Calculated properties

[RPBE] layered LiCoO2 [R-3m]: volume of the unit cell (hexagonal axes) = 102.2 Å³, number of formula units Z = 3
[PET-MAD-S 1.6 (machine-learned potential)] rhombohedral Ag2HN [R3m, rhombohedral]: unit cell volume (hexagonal axes) = 158.6 Å³, number of formula units Z = 3
[DFT-PBE] rhombohedral Bi2CuLiS6 [R3, rhombohedral]: unit-cell volume (hexagonal axes) = 682.2 Å³, number of atoms in the cell = 30
[DFT-r2SCAN] TiMoZn4 [F-43m]: volume of the conventional unit cell (Z = 4) = 337.0 Å³, volume per atom = 14.04 Å³